DFT results

Formula; Symmetry; Method; Result
Y4Ga2O; P21/m; Boltzmann equation in the hybrid HSE06; "share of the lattice thermal conductivity that is tunnelling between modes at 300 K by the Boltzmann equation in HSE06 5.70 %; mean width of the phonons, as a share of their frequency, at 300 K by the Boltzmann equation in HSE06 1.53 %"
O5 Ti1 Y2; Pnma, No. 62; Boltzmann equation in the hybrid HSE06; "share of the lattice thermal conductivity that is tunnelling between modes at 300 K by the Boltzmann equation in HSE06 29.66 %; ratio of the best direction's lattice thermal conductivity to the worst's at 300 K by the Boltzmann equation in HSE06 1.78; lattice thermal conductivity in its worst direction at 300 K by the Boltzmann equation in HSE06 2.15 W/(m K); mean width of the phonons, as a share of their frequency, at 300 K by the Boltzmann equation in HSE06 5.40 %; mean lattice thermal conductivity in HSE06 at 300 K 2.96 W/(m K)"
Li2SiS3; Cmc21; Boltzmann equation in the hybrid HSE06; "share of the lattice thermal conductivity that is tunnelling between modes at 300 K by the Boltzmann equation in HSE06 3.00 %; ratio of the best direction's lattice thermal conductivity to the worst's at 300 K by the Boltzmann equation in HSE06 1.48; lattice thermal conductivity in HSE06 at 300 K in the worst direction 5.02 W/(m K); mean width of the phonons, as a share of their frequency, at 300 K by the Boltzmann equation in HSE06 1.79 %; mean lattice thermal conductivity at 300 K by the Boltzmann equation in HSE06 6.25 W/(m K)"
β′-MoO₃; -; Boltzmann equation in the hybrid HSE06; "share of the lattice thermal conductivity that is tunnelling between modes at 300 K by the Boltzmann equation in HSE06 21.80 %; ratio of the best direction's lattice thermal conductivity to the worst's at 300 K by the Boltzmann equation in HSE06 2.44; lattice thermal conductivity in its worst direction at 300 K by the Boltzmann equation in HSE06 3.08 W/(m K); mean width of the phonons, as a share of their frequency, in HSE06 at 300 K 3.6 %; mean lattice thermal conductivity in HSE06 at 300 K 4.74 W/(m K)"